Computed values

Pm7AgCl12 [R-3] by r²SCAN+rVV10 => Ag local moment (4f moments not included) 0.04 μB